Calculated properties

Formula; Space group; Method; Remark; Result
cesium lanthanum tin iodide CsLaSnI6; P312; r2SCAN+rVV10; -; "m_e* in the ab plane 8.4 m_e; effective electron mass in the c direction 17 m_e"
amorphous Si74C26 at 2.414 g/cm³; -; r2SCAN+rVV10; a learned potential made the glass; "harmonic vibrational heat capacity per unit mass at 100 K 0.240 J g⁻¹ K⁻¹; harmonic vibrational heat capacity per unit mass at 150 K 0.417 J g⁻¹ K⁻¹; harmonic vibrational heat capacity per unit mass at 200 K 0.560 J g⁻¹ K⁻¹; harmonic vibrational heat capacity per unit mass at 250 K 0.668 J g⁻¹ K⁻¹; harmonic vibrational heat capacity per unit mass at 300 K 0.748 J g⁻¹ K⁻¹; harmonic vibrational heat capacity per unit mass at 400 K 0.851 J g⁻¹ K⁻¹"